* cubic indium(III) arsenide (F-43m, No. 216), Mg incorporated on the In sublattice (Mg_In): DD-RSH-CAM transition level above valence band (0/-1) 0.02 eV, transition level below conduction band (0/-1) 0.45 eV
* intermetallic LaMgCu2 (P63/mmc, No. 194): r2SCAN highest mode slope 3.8 cm-1/GPa, highest mode Gruneisen parameter 0.78, least Gruneisen parameter of modes from 50 cm-1 0.1, bulk modulus 57 GPa